{"formula": "SrGa4O7", "sg": "Pmn2_1", "xc": "r2SCAN", "hole mass (along c) [m_e]": 2.1, "hole mass (along a) [m_e]": 21}
{"formula": "alpha-Ni2P2O7", "xc": "r²SCAN+U", "highest phonon frequency [cm-1]": 1240, "highest longitudinal phonon frequency at gamma [cm-1]": 1240, "mean phonon frequency [cm-1]": 498, "Debye temperature of the mean phonon frequency [K]": 955, "widest phonon gap [cm-1]": 192, "zero point energy [meV/atom]": 92.6}
{"formula": "FeW(PO4)2", "sg": "P2_1/m", "xc": "r²SCAN+U", "field gradient Vzz (Fe) [×10²¹ V/m²]": 10.6, "field gradient's asymmetry (Fe)": 0.08, "field gradient Vzz (W) [×10²¹ V/m²]": 42.9, "field gradient's asymmetry (W)": 0.73}
{"formula": "Cu6FeAlRh6O15", "sg": "P3m1", "xc": "r²SCAN+U", "remark": "the magnetic order is undecided", "net moment [μB per atom]": 0.0}
{"formula": "Ir3Zn5", "sg": "I4/mmm", "xc": "r2SCAN", "bulk modulus [GPa]": 195}
{"formula": "Cr3Rh", "sg": "Pm-3n", "case": "(111) surface plane, terminated by Rh over 3 Cr", "xc": "r2SCAN", "work function [eV]": 4.1}
{"formula": "SrO2", "sg": "I4/mmm", "xc": "r²SCAN+rVV10", "bulk modulus [GPa]": 92}
{"formula": "K3Pr2DyTe6", "sg": "C2/m", "xc": "r²SCAN+rVV10", "mean Bader basin volume (K) [Å³]": 22.3, "mean Bader basin volume (Pr) [Å³]": 22.3, "mean Bader basin volume (Dy) [Å³]": 18.2, "mean Bader basin volume (Te) [Å³]": 51.5}
{"formula": "Rb2V3Cl8", "sg": "C2/m", "xc": "r²SCAN+U+rVV10", "magnetisation [T]": 0.099}
{"formula": "Ag2CdSiSe2S2", "sg": "C2", "case": "vacant Cd site (VCd)", "xc": "r²SCAN with HSE06 band edges", "transition level above valence band (0/-2) [eV]": 0.52, "transition level below conduction band (0/-2) [eV]": 1.19}
{"formula": "CrAu5", "sg": "Cmmm", "xc": "r2SCAN", "resistivity times mean free path along worst axis [×10⁻¹⁶ Ω m²]": 20.3}
{"formula": "RuPd2Pt8", "sg": "C2/m", "xc": "r2SCAN", "site moments (Ru) [μB]": 1.82, "site moments (Pd) [μB]": 0.28}